Simulation summary

Crystal	Symmetry	System	expt.	Theory	Remark	Result
Ta4W3Fe	Pmmm	-	-	r2SCAN	metallic, and in good metals electrons carry most of the heat	Pugh ratio (K/G) 2.43; longitudinal wave speed cL 4.69 km/s; transverse acoustic velocity 2.42 km/s; average acoustic velocity 2.70 km/s; T_Debye 318 K; κph,min 0.83 W/(m K)
CaCu2Al5	Immm	-	-	r2SCAN	metallic, and in good metals electrons carry most of the heat	Pugh ratio (K/G) 1.42; longitudinal wave speed cL 6.77 km/s; transverse acoustic velocity 4.08 km/s; average acoustic velocity 4.51 km/s; T_Debye 521 K; κph,min 1.2 W/(m K)
ordered Mg0.75Zn0.25Te	P-43m	(331)-oriented surface	-	r2SCAN	-	γ_surf 0.45 J/m²
lanthanum sulfofluoride	P4/nmm	-	optical gap 3.0 eV (tetragonal, PbFCl type, diffuse reflectance)	r2SCAN	-	theoretical direct gap Eg,dir 1.872 eV
TlMgF5	C2/c	-	-	r2SCAN	-	Vzz(Tl) -23.6 ×10²¹ V/m²; electric field gradient asymmetry η at the thallium nucleus 0.14; Vzz(Mg) -0.77 ×10²¹ V/m²; electric field gradient asymmetry η at the magnesium nucleus 0.77; unsigned quadrupole coupling constant (QCC) of Mg 3.69 MHz; maximum magnesium nuclear quadrupole resonance (NQR) frequency 1.01 MHz
KHg2F8	P-1	-	-	r2SCAN	-	E_form -1.53 eV/atom
MgTiF6	Fm-3m	-	-	r2SCAN	-	Pugh ratio (K/G) 1.93; longitudinal wave speed cL 7.30 km/s; transverse acoustic velocity 4.04 km/s; average acoustic velocity 4.50 km/s; T_Debye 553 K; κph,min 1.5 W/(m K)
Na2CuF5	Imm2	-	-	r2SCAN	-	atomic volume 14.6 Å3/atom
chalcopyrite CdSiSb2	-	native silicon interstitial (Si_i)	-	r²SCAN+rVV10 with HSE06 band edges	-	300 K emission peak width (FWHM) for capture of a CBM electron by the +2 charge state 0.18 eV
FeCuP	P4/nmm	-	-	r2SCAN	-	L* value 78; a* value 1; CIELAB b* (+ yellow, − blue) 11; C* 11
Cu5AgAu2	Pbam	-	-	r2SCAN	-	⟨ε2^inter⟩ (800–2500 nm) 19
NaAlH2	Pm	-	-	r²SCAN shifted to the HSE06 gap	-	refractive index n (λ → ∞) 2.40; optical dielectric constant 5.74; long-wavelength birefringence 0.940; birefringence at a wavelength of 589 nm 4.088; direct-transition absorption onset at α = 1 × 10⁴ cm⁻¹ 1.85 eV; theoretical onset energy in excess of the band gap Eg 0.60 eV
YCo2Ga	R-3m	-	-	r2SCAN	-	Vzz(Ga) 12.1 ×10²¹ V/m²; electric field gradient asymmetry η at the gallium nucleus 0.00; unsigned quadrupole coupling constant (QCC) of Ga 50.0 MHz; maximum gallium nuclear quadrupole resonance (NQR) frequency 25.0 MHz
SrAu2S2	I41/amd	F on S's site	-	HSE06	-	(+1/-1) charge transition level above the VBM 0.78 eV; (+1/-1) charge transition level below the CBM 1.65 eV
trigonal AgScSe2(10-10) with an orthorhombic AlInN2(110) [wurtzite (10-10)] overlayer	-	-	-	r²SCAN+rVV10	-	work of separation 1.29 J/m²; minimum interfacial distance 1.91 Å; interfacial dipole energy -1.21 eV
cubic Li3Sb(110) with a cubic LaPb3(100) overlayer	-	-	-	r²SCAN+rVV10	this method failed a lab check: work of separation	work of separation 0.899 J/m²